Calculated properties

## K$_3$B$_6$O$_{10}$Cl (R3m, rhombohedral), at a temperature of 600 K
r2SCAN meta-GGA results
cutoff frequency for 50% of the phonon heat transport in 100 nm grains: 143 cm^-1
cutoff frequency for 90% of the phonon heat transport in 100 nm grains: 800 cm^-1

## Y$_6$MnSi$_2$S$_{14}$ (P3, trigonal), at a temperature of 300 K
r2SCAN meta-GGA results
cutoff frequency for 50% of the phonon heat transport in 100 nm grains: 51 cm^-1
cutoff frequency for 90% of the phonon heat transport in 100 nm grains: 119 cm^-1

## GaFeF₆ (R3̄), calculated at 600 K
r2SCAN+U results
cutoff frequency for 50% of the phonon heat transport in 100 nm grains: 88 cm^-1
cutoff frequency for 90% of the phonon heat transport in 100 nm grains: 306 cm^-1

## TiTa$_3$O$_6$ (R-3, rhombohedral), at a temperature of 300 K
r2SCAN+U results
cutoff frequency for 50% of the phonon heat transport in 100 nm grains: 67 cm^-1
cutoff frequency for 90% of the phonon heat transport in 100 nm grains: 173 cm^-1

## CaLa$_2$Se$_4$ (P2/m, monoclinic), at a temperature of 600 K
r2SCAN+rVV10 results
cutoff frequency for 50% of the phonon heat transport in 100 nm grains: 52 cm^-1
cutoff frequency for 90% of the phonon heat transport in 100 nm grains: 119 cm^-1

## chalcopyrite NaPN$_2$ (I-42d, tetragonal), at a temperature of 600 K
r2SCAN meta-GGA results
cutoff frequency for 50% of the phonon heat transport in 100 nm grains: 160 cm^-1
cutoff frequency for 90% of the phonon heat transport in 100 nm grains: 506 cm^-1

## NiInF$_6$ (P-1, triclinic), at a temperature of 300 K
r2SCAN+U results
cutoff frequency for 50% of the phonon heat transport in 100 nm grains: 62 cm^-1
cutoff frequency for 90% of the phonon heat transport in 100 nm grains: 165 cm^-1

## CdIn$_4$As$_4$S (R3m, rhombohedral), at a temperature of 600 K
r2SCAN+rVV10 results
cutoff frequency for 50% of the phonon heat transport in 100 nm grains: 46 cm^-1
cutoff frequency for 90% of the phonon heat transport in 100 nm grains: 103 cm^-1

## Cu$_9$SbAs$_2$S$_{12}$ (I-42m, tetragonal), at a temperature of 300 K
r2SCAN meta-GGA results
cutoff frequency for 50% of the phonon heat transport in 100 nm grains: 48 cm^-1
cutoff frequency for 90% of the phonon heat transport in 100 nm grains: 93 cm^-1

## La$_2$O$_2$Te (I4/mmm, tetragonal), at a temperature of 300 K
r2SCAN meta-GGA results
cutoff frequency for 50% of the phonon heat transport in 100 nm grains: 76 cm^-1
cutoff frequency for 90% of the phonon heat transport in 100 nm grains: 339 cm^-1

## LiB6C (Amm2), at 300 K
r2SCAN meta-GGA results
cutoff frequency for 50% of the phonon heat transport in 100 nm grains: 208 cm^-1
cutoff frequency for 90% of the phonon heat transport in 100 nm grains: 482 cm^-1

## La$_2$TeF$_4$ (R-3m, rhombohedral), at a temperature of 300 K
r2SCAN meta-GGA results
cutoff frequency for 50% of the phonon heat transport in 100 nm grains: 67 cm^-1
cutoff frequency for 90% of the phonon heat transport in 100 nm grains: 163 cm^-1

## CdSiN$_2$ (I-42d, tetragonal), at a temperature of 600 K
r2SCAN meta-GGA results
cutoff frequency for 50% of the phonon heat transport in 100 nm grains: 86 cm^-1
cutoff frequency for 90% of the phonon heat transport in 100 nm grains: 444 cm^-1

## brownmillerite Ca$_2$Cr$_2$O$_5$, at a temperature of 600 K
r2SCAN+U results
cutoff frequency for 50% of the phonon heat transport in 100 nm grains: 89 cm^-1
cutoff frequency for 90% of the phonon heat transport in 100 nm grains: 410 cm^-1

## CuNi$_2$(PO$_4$)$_2$ (P2$_1$/c, monoclinic), at a temperature of 600 K
r2SCAN+U results
cutoff frequency for 50% of the phonon heat transport in 100 nm grains: 80 cm^-1
cutoff frequency for 90% of the phonon heat transport in 100 nm grains: 196 cm^-1

## ScAlCO (R-3m, rhombohedral), at a temperature of 600 K
r2SCAN meta-GGA results
cutoff frequency for 50% of the phonon heat transport in 100 nm grains: 151 cm^-1
cutoff frequency for 90% of the phonon heat transport in 100 nm grains: 386 cm^-1